First-principles data

Mn3Te2Se4 [P3m1]
functional: r2SCAN+rVV10
E_above_hull: 58 meV per atom
cohesive energy per atom: 3.49 eV/atom
electronic DOS g(EF): 0.36 per eV per atom
bare electronic specific heat coefficient γ: 7.56 mJ/(mol K²)
density: 6.01 g/cm^3
E_form (SOC): -0.585 eV/atom

Y2RuB6 [Pbam]
functional: r2SCAN, quasi-harmonic to first order, at constant pressure, with the electrons' part, if any
r2SCAN isobaric heat capacity at 300 K: 151.2 J/(mol K)

SnW2O8 [P2/c]
functional: r2SCAN
lattice vibrational entropy at 50 K: 14 J/(mol K)
lattice vibrational entropy at 100 K: 50 J/(mol K)
lattice vibrational entropy at 200 K: 129 J/(mol K)
lattice vibrational entropy at 298 K: 198 J/(mol K)
lattice vibrational entropy at 600 K: 355 J/(mol K)
lattice vibrational entropy at 1000 K: 486 J/(mol K)

karelianite (V2O3), +1% (11-20) biaxial strain
functional: PBEsol+DMFT
Sommerfeld parameter γ: 74.50 mJ/(mol K²)

1T-VS2 [P-3m1], +2.25% shear strain between [11-20] and [0001]
functional: PBEsol+DMFT
Sommerfeld parameter γ: 9.921 mJ/(mol K²)

Co2Sn3 [R-3c]
functional: PBEsol+DMFT
Sommerfeld parameter γ: 16.185 mJ/(mol K²)

Zr2VCo3 [P63/mmc]
functional: r2SCAN
E_above_hull: 62 meV per atom
cohesive energy per atom: 5.24 eV/atom
electronic DOS g(EF): 1.07 per eV per atom
bare electronic specific heat coefficient γ: 15.18 mJ/(mol K²)
density: 8.00 g/cm^3

Hf2TiTe6 [P-3m1], -2% (0001) biaxial strain
functional: PBEsol+DMFT
Sommerfeld parameter γ: 8.019 mJ/(mol K²)

NiFe2Te2 [Ibam]
functional: r2SCAN+rVV10
E_above_hull: 62 meV per atom
cohesive energy per atom: 4.04 eV/atom
electronic DOS g(EF): 0.08 per eV per atom
bare electronic specific heat coefficient γ: 0.95 mJ/(mol K²)
density: 7.00 g/cm^3
E_form (SOC): -0.081 eV/atom

Cr2CN [C2/m], 2/2 SL
functional: PBEsol+DMFT
Sommerfeld parameter γ: 7.536 mJ/(mol K²)

glassy Sb20Ag15Ge15Se50
functional: r2SCAN+rVV10
remark: a learned potential made the glass
vibrational entropy at 300 K: 5.35 k_B per atom
zero-point energy (ZPE): 22.5 meV per atom

Sr2ZrO4 [Pbam]
functional: r2SCAN
heat capacity at 50 K and constant volume: 23.8 J/(mol K)
heat capacity at 100 K and constant volume: 65.1 J/(mol K)
heat capacity at 200 K and constant volume: 120.4 J/(mol K)
heat capacity at 298 K and constant volume: 144.9 J/(mol K)
heat capacity at 600 K and constant volume: 165.9 J/(mol K)
heat capacity at 1000 K and constant volume: 171.5 J/(mol K)

TiTaMnRu [P4mm]
functional: r2SCAN
E_above_hull: 41 meV per atom
cohesive energy per atom: 5.99 eV/atom
electronic DOS g(EF): 0.21 per eV per atom
bare electronic specific heat coefficient γ: 1.96 mJ/(mol K²)
density: 11.15 g/cm^3
E_form (SOC): -0.449 eV/atom

rock-salt VC
functional: PET-OMAD-S (machine-learned potential)
isotropically averaged linear thermal expansion coefficient (TEC) at 300 K: 7.523 ppm/°C
mean Gruneisen parameter ⟨γ⟩ (300 K): 1.900
heat capacity at 300 K under constant pressure: 35.84 J/(mol K)
third-law entropy at 298.15 K: 32.56 J/(mol K)
expt.: linear thermal expansion coefficient 7.3 10⁻⁶/K (B1 (NaCl), MC_x), heat capacity 32.2 J/(mol K) (293 K), standard entropy 6.77 cal/(mol K) (298 K)

B2SO6 [Ibam]
functional: r2SCAN
lattice vibrational entropy at 50 K: 4.5 J/(mol K)
lattice vibrational entropy at 100 K: 18.9 J/(mol K)
lattice vibrational entropy at 200 K: 58.5 J/(mol K)
lattice vibrational entropy at 298 K: 98.1 J/(mol K)
lattice vibrational entropy at 600 K: 204.3 J/(mol K)
lattice vibrational entropy at 1000 K: 303.3 J/(mol K)

Ti2TaP [Cmcm]
functional: r2SCAN
E_above_hull: 26 meV per atom
cohesive energy per atom: 6.03 eV/atom
electronic DOS g(EF): 0.64 per eV per atom
bare electronic specific heat coefficient γ: 6.00 mJ/(mol K²)
density: 8.27 g/cm^3
E_form (SOC): -0.849 eV/atom

Sr2MnHfO6 [I4/m]
functional: r2SCAN+U
lattice vibrational entropy at 50 K: 14 J/(mol K)
lattice vibrational entropy at 100 K: 57 J/(mol K)
lattice vibrational entropy at 200 K: 145 J/(mol K)
lattice vibrational entropy at 298 K: 218 J/(mol K)
lattice vibrational entropy at 600 K: 371 J/(mol K)
lattice vibrational entropy at 1000 K: 493 J/(mol K)

La2BiO2 [I4/mmm]
functional: r2SCAN
E_above_hull: 0.0 meV per atom
cohesive energy per atom: 6.09 eV/atom
electronic DOS g(EF): 0.15 per eV per atom
bare electronic specific heat coefficient γ: 1.80 mJ/(mol K²)
density: 7.27 g/cm^3
E_form (SOC): -2.938 eV/atom

La2RhPd3Ga4 [P-4m2]
functional: r2SCAN
E_above_hull: 9 meV per atom
cohesive energy per atom: 4.57 eV/atom
electronic DOS g(EF): 0.65 per eV per atom
bare electronic specific heat coefficient γ: 15.4 mJ/(mol K²)
density: 8.42 g/cm^3

Ag2ZnSnTe2S2 [Fmm2]
functional: r2SCAN+rVV10
lattice vibrational entropy at 50 K: 70.4 J/(mol K)
lattice vibrational entropy at 100 K: 149.6 J/(mol K)
lattice vibrational entropy at 200 K: 261.6 J/(mol K)
lattice vibrational entropy at 298 K: 336.0 J/(mol K)
lattice vibrational entropy at 600 K: 471.2 J/(mol K)
lattice vibrational entropy at 1000 K: 572.8 J/(mol K)

ZrTiCr2Mn2 [Imm2], double counting: fixed, bands: pbesol, kelvin: 600
functional: PBEsol+DMFT at 600 K with a fixed double counting
relative DMFT spectral weight of the magnetic ions at the poorer gap edge (taken as 0 for no gap or a gap set by a wide band): 0.00 %
electronic heat capacity coefficient by DMFT: 28.2 mJ/(mol K²)

InAlBAs3 [Cm]
functional: r2SCAN
lowest zone-center optical phonon frequency (negative if imaginary): 72.01 cm-1
isotropically averaged linear thermal expansion coefficient (TEC) at 300 K: 5.505 ppm/°C
mean Gruneisen parameter ⟨γ⟩ (300 K): 0.778
heat capacity at 300 K under constant pressure: 129.84 J/(mol K)
third-law entropy at 298.15 K: 165.54 J/(mol K)

Y5Zn2Al [I4/mcm]
functional: r2SCAN
E_above_hull: 23 meV per atom
cohesive energy per atom: 3.70 eV/atom
electronic DOS g(EF): 0.91 per eV per atom
bare electronic specific heat coefficient γ: 17.12 mJ/(mol K²)
density: 4.81 g/cm^3

MgNiF6 [R-3]
functional: r2SCAN+U
lattice vibrational entropy at 50 K: 8.0 J/(mol K)
lattice vibrational entropy at 100 K: 35.2 J/(mol K)
lattice vibrational entropy at 200 K: 98.4 J/(mol K)
lattice vibrational entropy at 298 K: 154.4 J/(mol K)
lattice vibrational entropy at 600 K: 275.2 J/(mol K)
lattice vibrational entropy at 1000 K: 372.8 J/(mol K)

Ca2HfO4 [Pbam]
functional: r2SCAN
lattice vibrational entropy at 50 K: 7.0 J/(mol K)
lattice vibrational entropy at 100 K: 30.1 J/(mol K)
lattice vibrational entropy at 200 K: 86.8 J/(mol K)
lattice vibrational entropy at 298 K: 137.9 J/(mol K)
lattice vibrational entropy at 600 K: 245.7 J/(mol K)
lattice vibrational entropy at 1000 K: 331.1 J/(mol K)

Co2NiCu [I-4m2], (100) surface, 3.5 Å film
functional: PBEsol+DMFT
Sommerfeld parameter γ: 124.32 mJ/(mol K²)

La2MgAu4Sn3 [P-4m2]
functional: r2SCAN
E_above_hull: 15 meV per atom
cohesive energy per atom: 4.03 eV/atom
electronic DOS g(EF): 0.34 per eV per atom
bare electronic specific heat coefficient γ: 8.1 mJ/(mol K²)
density: 10.05 g/cm^3
E_form (SOC): -0.745 eV/atom

ε-TiO
functional: r2SCAN
E_above_hull: 0.0 meV per atom
cohesive energy per atom: 6.57 eV/atom
electronic DOS g(EF): 0.09 per eV per atom
bare electronic specific heat coefficient γ: 0.44 mJ/(mol K²)
density: 5.17 g/cm^3
expt.: TiO (phase not stated): cohesive energy 6.4197 eV per atom (enthalpy of atomisation at 298.15 K), density 4.9 g/cm³

GdRuC2 [Cmcm]
functional: r2SCAN
E_above_hull: 32 meV per atom
cohesive energy per atom: 6.66 eV/atom
electronic DOS g(EF): 0.47 per eV per atom
bare electronic specific heat coefficient γ: 4.40 mJ/(mol K²)
density: 8.89 g/cm^3

Ag2Ga with 9/18 substitution of Ag atoms by Zn and 3/9 substitution of Ga atoms by Bi
functional: r2SCAN
remark: it fails the test of stability
excess volume relative to the pure elements: -0.152 %
heat of formation: 0.0912 eV/atom
ΔE vs. competing phases: 0.11 eV/atom

Sr2Pt4As2P [I-4m2]
functional: r2SCAN
E_above_hull: 21 meV per atom
cohesive energy per atom: 4.91 eV/atom
electronic DOS g(EF): 0.63 per eV per atom
bare electronic specific heat coefficient γ: 13.32 mJ/(mol K²)
density: 10.54 g/cm^3
E_form (SOC): -0.935 eV/atom

CaNiSn2 [Cmcm]
functional: r2SCAN
E_above_hull: 7 meV per atom
cohesive energy per atom: 3.79 eV/atom
electronic DOS g(EF): 0.33 per eV per atom
bare electronic specific heat coefficient γ: 3.12 mJ/(mol K²)
density: 6.43 g/cm^3
E_form (SOC): -0.476 eV/atom